WRu7 (space group P-6m2), dilute Al solute by r2SCAN (remark: it replaces Ru; with a chemical potential of -0.01 eV for the replaced atom) -> solution enthalpy referenced to the pure solute element -0.63 eV